DFT results

At the r²SCAN+U level, Ba₆Cu₁₁F₃₄ (barium copper fluoride) (P1̄) shows an E_hull of 0.0 meV atom⁻¹ and a density of 5.23 g cm⁻³.
According to r²SCAN+U+rVV10, RbPbFeBr5 (C2/c) has an E_hull of 74 meV atom⁻¹, a density of 4.30 g cm⁻³ and a formation energy per atom including spin-orbit coupling of -1.124 eV/atom.
According to r2SCAN meta-GGA, Sc₃US₆ (scandium uranium sulfide) (P2₁/m) has an E_hull of 18 meV atom⁻¹, a cohesive energy (E_coh) of 5.66 eV/atom, a density of 4.56 g cm⁻³ and a formation energy per atom including spin-orbit coupling of -2.119 eV/atom.
According to r2SCAN meta-GGA, Li₃Np₂PuSe₆ (lithium neptunium plutonium selenide) (C2/m) has an E_hull of 4 meV atom⁻¹, a cohesive energy (E_coh) of 4.41 eV/atom, a density of 6.81 g cm⁻³ and a formation energy per atom including spin-orbit coupling of -1.748 eV/atom.
At the r²SCAN+rVV10 level, Cs₂PbI₄ (cesium lead iodide) (C2/m) shows an E_hull of 20 meV atom⁻¹, a cohesive energy (E_coh) of 2.84 eV/atom, a density of 4.97 g cm⁻³ and a formation energy per atom including spin-orbit coupling of -1.303 eV/atom.
According to r²SCAN+rVV10, C₂H₁₀Li₂N₂O₈S₂ (C2/c) has an E_hull of 52 meV atom⁻¹, a cohesive energy (E_coh) of 4.17 eV/atom and a density of 2.03 g cm⁻³.
At the r²SCAN+rVV10 level, CuZnCl₃ (copper zinc chloride) (C2/m) shows an E_hull of 60 meV atom⁻¹, a cohesive energy (E_coh) of 3.00 eV/atom and a density of 3.50 g cm⁻³.
At the r²SCAN+rVV10 level, Rb3LiNp2S6 (C2/m) shows an E_hull of 12 meV atom⁻¹, a cohesive energy (E_coh) of 4.43 eV/atom, a density of 4.77 g cm⁻³ and a formation energy per atom including spin-orbit coupling of -1.725 eV/atom.
At the r²SCAN+rVV10 level, SrI₂ (strontium iodide) (Pnma) shows an E_hull of 0.0 meV atom⁻¹, a cohesive energy (E_coh) of 3.56 eV/atom, a density of 4.47 g cm⁻³ and a formation energy per atom including spin-orbit coupling of -1.926 eV/atom. Experimentally, SrI2 (Pbca) has a cohesive energy of 225.5 kcal/mol, a density of 4.42 g/cm³ and a formation enthalpy of -566.7 kJ/mol (298 K).
At the r²SCAN+rVV10 level, C₂₁H₁₄BrClN₂ (P1̄) shows an E_hull of 283 meV atom⁻¹, a cohesive energy (E_coh) of 5.27 eV/atom and a density of 1.66 g cm⁻³.
At the r²SCAN+rVV10 level, KIn₃Br₄ (potassium indium bromide) (P2/c) shows an E_hull of 40 meV atom⁻¹, a cohesive energy (E_coh) of 2.86 eV/atom and a density of 4.39 g cm⁻³.
According to r²SCAN+U, Mn3Cr2O8 (C2/m) has an E_hull of 56 meV atom⁻¹ and a density of 4.85 g cm⁻³.
According to r²SCAN+U, Na₂MnF₅ (sodium manganese fluoride) (P2₁/c) has an E_hull of 0.0 meV atom⁻¹ and a density of 3.17 g cm⁻³.
According to r2SCAN meta-GGA, Na₄Tl₃AgO₈ (sodium thallium silver oxide) (C2/m) has an E_hull of 28 meV atom⁻¹, a cohesive energy (E_coh) of 3.34 eV/atom, a density of 7.32 g cm⁻³ and a formation energy per atom including spin-orbit coupling of -1.069 eV/atom.
According to r²SCAN+U, Li₄MnSnW₂O₁₂ (P1) has an E_hull of 59 meV atom⁻¹ and a density of 6.35 g cm⁻³.
At the r²SCAN+rVV10 level, Sr₄TeS₃ (R3̄m) shows an E_hull of 31 meV atom⁻¹, a cohesive energy (E_coh) of 4.78 eV/atom, a density of 4.05 g cm⁻³ and a formation energy per atom including spin-orbit coupling of -2.344 eV/atom.
According to r2SCAN meta-GGA, SnP4O11 (Cmce) has an E_hull of 25 meV atom⁻¹, a cohesive energy (E_coh) of 5.12 eV/atom, a density of 2.80 g cm⁻³ and a formation energy per atom including spin-orbit coupling of -2.113 eV/atom.
According to r2SCAN meta-GGA, CeY₃S₆ (cerium yttrium sulfide) (P2₁/m) has an E_hull of 0.0 meV atom⁻¹, a cohesive energy (E_coh) of 5.83 eV/atom and a density of 4.16 g cm⁻³.
At the r2SCAN meta-GGA level, Na5Ca2Al(PO4)4 (Cc) shows an E_hull of 3 meV atom⁻¹, a cohesive energy (E_coh) of 5.32 eV/atom and a density of 2.85 g cm⁻³.
At the r²SCAN+U+rVV10 level, Cu₃NiCl₈ (copper nickel chloride) (C2/m) shows an E_hull of 16 meV atom⁻¹ and a density of 3.60 g cm⁻³.
According to r²SCAN+U, CaFeCmHfO6 (F-43m) has an E_hull of 231 meV atom⁻¹, a density of 8.12 g cm⁻³, a net magnetic moment of 0.00 μB per formula unit and a formation energy per atom including spin-orbit coupling of -2.986 eV/atom.
According to r²SCAN+rVV10, NpH₂Br (R3̄m) has an E_hull of 4 meV atom⁻¹, a cohesive energy (E_coh) of 3.83 eV/atom, a density of 7.85 g cm⁻³ and a formation energy per atom including spin-orbit coupling of -1.015 eV/atom.
According to r²SCAN+U, Ba₄FeTaO₈ (barium iron tantalum oxide) (Cmmm) has an E_hull of 0.0 meV atom⁻¹, a density of 6.85 g cm⁻³ and a formation energy per atom including spin-orbit coupling of -2.989 eV/atom.
At the r²SCAN+U level, BaMg₃₀FeO₃₂ (barium magnesium iron oxide) (P4/mmm) shows an E_hull of 90 meV atom⁻¹ and a density of 3.80 g cm⁻³.
According to r2SCAN meta-GGA, Cs₂AgPtO₄ (cesium silver platinum oxide) (Amm2) has an E_hull of 73 meV atom⁻¹, a cohesive energy (E_coh) of 3.52 eV/atom, a density of 5.38 g cm⁻³ and a formation energy per atom including spin-orbit coupling of -0.873 eV/atom.
At the r2SCAN meta-GGA level, NdBiO₄ (neodymium bismuth oxide) (P2/c) (remark: 4f levels left out) shows an E_hull of 6 meV atom⁻¹, a density of 8.10 g cm⁻³ and a formation energy per atom including spin-orbit coupling of -2.073 eV/atom.
At the r²SCAN+rVV10 level, Rb₆AtCl₅ (C2/m) shows an E_hull of 26 meV atom⁻¹, a density of 3.30 g cm⁻³ and a formation energy per atom including spin-orbit coupling of -2.108 eV/atom.
According to r²SCAN+rVV10, Rb₂NbCl₄F₂ (C2/m) has an E_hull of 0.0 meV atom⁻¹, a cohesive energy (E_coh) of 4.18 eV/atom and a density of 3.24 g cm⁻³.
At the r²SCAN+U+rVV10 level, AlCrO₂Cl₂ (Pmm2) shows an E_hull of 90 meV atom⁻¹ and a density of 3.29 g cm⁻³.
According to r²SCAN+rVV10, Na₄Sc₃CrTe₈ (sodium scandium chromium telluride) (R3̄m) has an E_hull of 20 meV atom⁻¹, a cohesive energy (E_coh) of 3.79 eV/atom, a density of 4.84 g cm⁻³ and a formation energy per atom including spin-orbit coupling of -1.218 eV/atom.
According to r²SCAN+rVV10, FrY₅Te₈ (francium yttrium telluride) (C2/m) has an E_hull of 3 meV atom⁻¹, a density of 5.45 g cm⁻³ and a formation energy per atom including spin-orbit coupling of -1.671 eV/atom.
At the r2SCAN meta-GGA level, YCu₂ScO₄ (yttrium copper scandium oxide) (P3̄m1) shows an E_hull of 59 meV atom⁻¹, a cohesive energy (E_coh) of 5.96 eV/atom and a density of 4.80 g cm⁻³.